{"compound": "Tl2CdMnF6", "space_group": "Fm-3m", "method": "r2SCAN+U", "nearest neighbours (Mn–F) [Å]": 2.10, "nearest neighbours (Cd–F) [Å]": 2.22, "nearest neighbours (Tl–F) [Å]": 3.06}
{"compound": "cobalt(II) chloride", "space_group": "I-43m", "method": "r2SCAN+U+rVV10", "nearest neighbours (Co–Cl) [Å]": 2.28}